Computed values

| formula | symmetry | case | method | remark | result |
|---|---|---|---|---|---|
| Sr2FeCuP2 | P-6m2 | - | HSE06 hybrid DFT | not the ground state | density of states within about 0.2 eV of the Fermi energy 0.279 states/eV per atom; spin polarization near EF -18.46 %; maximum atom-resolved spin moment 3.129 μ_B |
| NaMo2O2(PO4)(P2O7) | P21/c | - | r²SCAN+U | - | first-neighbor distance r(P–O) 1.50 Å; first-neighbor distance r(Mo–O) 1.67 Å; first-neighbor distance r(Na–O) 2.35 Å |
| K2BP2O8 | I-42d | - | r2SCAN meta-GGA | - | saturation magnetization 0.061 T; DOS spin polarization at EF -100 % |
| Cs4RbAuO2S | P4/mmm | - | AM05 | - | volume 35 Å³/atom |
| Sr2CrMoO6 | I4/m | - | r2SCAN meta-GGA | - | calculated energy gap 0.0 eV |
| alpha-Li3AlH6 | - | holes | r²SCAN + spin-orbit coupling | - | thermoelectric power (TEP) at 900 K with doping of 1e+18 per cubic centimetre 791 uV/K; thermoelectric power (TEP) at 900 K with doping of 1e+19 per cubic centimetre 592 uV/K; thermoelectric power (TEP) at 900 K with doping of 1e+20 per cubic centimetre 394 uV/K; thermoelectric power (TEP) at 900 K with doping of 1e+21 per cubic centimetre 200 uV/K |
| ordered Hf0.25Zr0.75Se1.5Te0.5 | P3m1 | at a pressure of 4.5 GPa | TPSS | - | density of states within about 0.4 eV of the Fermi energy 0.237 states/eV per atom |
| Mn3CoAl4 | P4/mmm | - | r2SCAN meta-GGA | - | normalized volume derivative of the magnetic moment, (V/M)(dM/dV) 1.49; inverse volume compressibility 99.2 GPa |
| amorphous Al60Si40 oxide | - | - | r²SCAN+rVV10 | a learned potential made the glass | density ρ 2.76 g/cc |
| Sr3SSe2 | P-3m1 | - | HSE06 hybrid DFT | - | calculated smallest direct gap 3.754 eV |
| SrYMnSe4 | P2_1/m | - | r²SCAN+rVV10 | - | Vzz at the Sr nucleus 2.05 ×10²¹ V/m²; EFG asymmetry parameter η at the Sr site 0.45; magnitude of e²qQ/h at the Sr site 15.1 MHz; highest pure quadrupole resonance frequency of strontium 2.48 MHz; Vzz at the Y nucleus 5.02 ×10²¹ V/m²; EFG asymmetry parameter η at the Y site 0.44 |
| Cr2CoRh | Pmmm | - | r2SCAN meta-GGA | - | λ at the reflectance dip 650 nm; reflectance at the dip 51 % |
| NbMo2RuN4 | P3m1 | - | DFT (PBEsol) | - | bulk modulus K 309 GPa |
| CdMoTeO6 | P-42_1m | Mo(Te) center, in the growth regime where the defect forms most readily | r²SCAN+rVV10 with HSE06 band edges | further charges may be stable | formation energy (EF = Eg/2) 1.65 eV |
| fluorite-type FeSi2 | - | +1% biaxial strain parallel to (111), zero out-of-plane strain | MACE-MPA-0 (machine-learned potential) | - | strain energy per atom 2.593 meV atom⁻¹; mean biaxial stress (tension positive) 3.110 GPa |
| ordered Mg0.5Cd0.25Zn0.25S | P3m1 | - | DSH | - | calculated smallest direct gap 3.720 eV |
| CaMgSnCl6 | P-31c | - | r²SCAN+rVV10 | - | calculated smallest same-k valence-to-conduction gap with SOC 3.67 eV |
| Ruddlesden–Popper Ba3Hf2S7 | I4/mmm | electrons | r²SCAN + spin-orbit coupling | The undoped crystal's own electrons and holes change the coefficient by 10 μV/K or more up to 10¹⁸ per cm³ at 900 K, and the second set's often at heavier doping and lower temperature too. Those values hang on the gap, and on giving electrons and holes the same relaxation time. r2SCAN usually makes a gap too narrow. HSE06 gives these bands a gap of 1.49 eV | thermoelectric power (TEP) at 900 K with doping of 1e+18 per cubic centimetre -532 uV/K; thermoelectric power (TEP) at 900 K with doping of 1e+19 per cubic centimetre -355 uV/K; thermoelectric power (TEP) at 900 K with doping of 1e+20 per cubic centimetre -166 uV/K |
| TiCoIrSi | F-43m | - | r2SCAN meta-GGA | - | magnetic moment 0.5 μ_B/atom |
| Pb4CGe3 | P3m1 | - | PET-OMAD-S (machine-learned potential) | - | lowest zone-center optical phonon frequency (negative if imaginary) -46.74 1/cm |
| CaPdCu4 | F-43m | - | r2SCAN meta-GGA | - | palladium 4d occupation number per atom 9.6; band center ε_4d − EF of occupied Pd states -2.51 eV; copper 3d occupation number per atom 9.8; band center ε_3d − EF of occupied Cu states -3.02 eV |
| Mg5Zr | C2/m | - | r2SCAN meta-GGA | - | average Bader volume of Mg 14.9 Å3; average Bader volume of Zr 60.1 Å3 |
| Ni2Cu3 | C2/m | - | r2SCAN meta-GGA | - | maximum local moment m_max 0.41 μ_B; saturation magnetization 0.00 T; spin polarization ratio at the Fermi energy (absolute value) 0.00 %; E(lowest non-FM order) − E(FM) -5 meV per magnetic atom |
| AmS2 | P2_1/c | - | r2SCAN meta-GGA | - | orbital-resolved DOS at EF for Am 6d (eV⁻¹ per Am atom) 0.10; orbital-resolved DOS at EF for Am 5f (eV⁻¹ per Am atom) 1.87; orbital-resolved DOS at EF for S 3p (eV⁻¹ per S atom) 0.31 |